1. NbNi2 (P6/mmm): r2SCAN (remark: doubtful) lowest ω_opt(Γ) (< 0 if imaginary) -25.36 cm⁻¹
2. CaRhRuO6 (P-31c): r2SCAN + spin-orbit coupling MAE density -1.60 MJ/m³, magnetocrystalline anisotropy (MCA) -0.57 meV per magnetic atom